Computed values

With r²SCAN+rVV10, we obtain for FeVTe2 in P21/c a net moment per formula unit of 0.00 μB.
Calculations on Mn3Ge in Pm-3m with PBEsol+SOC (remark: other calculations of this phase find no net moment) yield a net moment per formula unit of 5.00 μB.
Calculations on CuPtS2 in P2/m with r²SCAN+rVV10 yield a net moment per formula unit of 0.00 μB.
With r2SCAN, we obtain for K4LiSn2N3 in P41212 a net moment per formula unit of 1.0 μB.
With r2SCAN, we obtain for Y2TiNiSi2 in P-4m2 (remark: another spin order may be lower) a net moment per formula unit of 1.82 μB.
With HSE06, we obtain for MgZn2P2 in P-3m1 a net moment per formula unit of 0.00 μB.
Calculations on Ni2Al2Ge in P-3m1 with r2SCAN yield a net moment per formula unit of 0.00 μB.
With r2SCAN, we obtain for Ag2MnAlS4 in C2 (remark: another spin order may be lower) a net moment per formula unit of 4.0 μB.
Calculations on CoZrNb2O8 in P2 with r2SCAN (remark: another spin order may be lower) yield a net moment per formula unit of 3.0 μB.
Calculations on Mg2GdPt9 in R-3m with MS-B86bl (remark: another spin order may be lower) yield a net moment per formula unit of 7.02 μB.
Calculations on EuTiTaO6 in Cm with r2SCAN (remark: the magnetic order is undecided) yield a net moment per formula unit of 6.00 μB.
Calculations on Ti5Si3B in P63/mcm with r2SCAN yield a net moment per formula unit of 0.00 μB.
Calculations on FeSnF6 in R-3 with vdW-DF (remark: other calculations of this phase find no net moment) yield a net moment per formula unit of 4.06 μB.
With r²SCAN+rVV10, we obtain for Na3Tb5Cl18 in P-6 (remark: 4f moments left out) a net moment per formula unit of 0.00 μB.
With r2SCAN, we obtain for tetragonal SrHfO3 in I4/mcm a net moment per formula unit of 0.00 μB.
With PBEsol, we obtain for Mg2CrTaN4 in P2/m a net moment per formula unit of 0.00 μB.